Calculated properties

orthorhombic CaVO3 [Pnma], bands: r2scan, kelvin: 600 by r2SCAN+DMFT on the frontier bands at 600 K, paramagnetic => paramagnetic gap from DMFT on the frontier bands 0.0 eV